{"formula": "CrO", "sg": "R-3m", "xc": "r²SCAN", "magnetic moment [μB per formula unit]": 0.00}
{"formula": "Ba4BiAsO", "sg": "I4mm", "xc": "r²SCAN", "total magnetization per formula unit [Bohr magnetons]": 0.00}
{"formula": "Al3NTe3", "sg": "P63/m", "xc": "r²SCAN+rVV10", "magnetic moment per formula unit [μB]": 0.00}
{"formula": "VGe2", "sg": "P6222", "xc": "r²SCAN+rVV10", "magnetic moment [μB per formula unit]": 0.40}
{"formula": "Mn4MoN5", "sg": "P63/mmc", "xc": "r²SCAN", "total spin moment [μB per formula unit]": 0.00}
{"formula": "Fe2Co", "sg": "I4/mmm", "xc": "GGA-PBE", "remark": "not the ground state", "magnetic moment [μB per formula unit]": 5.58}
{"formula": "zinc-blende BP", "sg": "F-43m", "xc": "HSE", "total magnetization per formula unit [Bohr magnetons]": 0.00}
{"formula": "Tb2PbO", "sg": "P4/nmm", "xc": "vdW-DF-cx", "remark": "4f moments left out", "magnetic moment [μB per formula unit]": 0.00}
{"formula": "LiLa4CoO8", "sg": "Cmmm", "xc": "r²SCAN", "total magnetic moment [μB/formula unit]": 0.00}
{"formula": "Ba4Ga2O7", "sg": "P21/c", "xc": "r²SCAN", "magnetic moment [μB/formula unit]": 0.00}
{"formula": "C14 HfFe2", "xc": "r²SCAN+rVV10", "total spin moment [μB/formula unit]": 3.68}
{"formula": "CoIrSe3", "sg": "P21/c", "xc": "r²SCAN+rVV10", "total magnetic moment [μB/formula unit]": 0.00}